Computed values

- trigonal Ba14Rh3Ag6 [P3m1]: r2SCAN average volume per atom 41 Å³ per atom
- trigonal Tl2WO4 [P-3m1], hole carriers: r²SCAN with spin–orbit coupling max. power factor/τ (T = 300 K) 16 ×10¹⁰ W/(m K² s), max. power factor/τ (T = 600 K) 22 ×10¹⁰ W/(m K² s), max. power factor/τ (T = 900 K) 23 ×10¹⁰ W/(m K² s)
- tetragonal Hf3Mn2Ag [P4/mmm], external pressure of 10 GPa: HSEsol average volume per atom 16 Å³ per atom
- tetragonal Mg3HgO4 [P4/nmm]: r2SCAN average volume per atom 11 Å³ per atom
- Cr6GaSi [Pm-3]: r2SCAN 3p orbital population per Si atom (occupied states) 3.0, occupied Si 3p band centre relative to EF -4.26 eV
- tetragonal Pt6AgZn [P4/mmm]: r2SCAN formation energy -0.2 eV/atom
- MgRh4B4 [P42/nmc]: r2SCAN Fermi-level density of states 0.25 per eV per atom
- C6H16CoN10O8 [P-1], +2.4% biaxial strain in the (001) plane: rVV10 maximum atom-resolved spin moment 2.600 μ_B, energy difference ΔE with respect to the unstrained lattice 1.159 meV atom⁻¹, average in-plane normal stress (+ tensile, − compressive) 0.852 GPa
- monoclinic Ba2ScUS6 [P21/c]: r²SCAN+rVV10 theoretical band gap 1.3 eV
- cubic Rb2NaAgF6 [Fm-3m]: HSE06 theoretical band gap 2.8 eV
- Pm-3m YbHg(100) on F-43m AlP(100): r²SCAN+rVV10 with HSE06 band edges (remark: this method failed a lab check: a barrier's change between two metals on one substrate) n-type barrier height 0.55 eV, p-type barrier height 1.72 eV
- Sc9Ni2Pd [Immm]: BEEF-vdW average volume per atom 20 Å³ per atom
- L12 Cu3Au [Pm-3m], (111) surface plane: the study of adsorption in HSE06 (starting from r²SCAN's structures) ΔE_H* (HSE06) -0.27 eV, ΔE_S* (HSE06) -0.91 eV, hydrogen adsorption energy minus sulfur adsorption energy with the HSE06 hybrid functional 0.64 eV
- Nb2FeNiSn2 [I-42d]: r²SCAN shifted to the HSE06 gap theoretical excess of the optical onset over the energy gap 0.76 eV, optical absorption edge at 10 μm⁻¹ (direct transitions only) 1.62 eV, 589 nm absorption coefficient due to k-conserving transitions 68 per μm, ideal solar cell efficiency for a 0.5 μm thick absorber with direct absorption only 11.0 %
- CuP2MoSe6 [C2]: rev-vdW-DF2 magnetization M 0.3 μ_B/atom
- MnZrV2O6 [P1]: r²SCAN+U bulk modulus K 185 GPa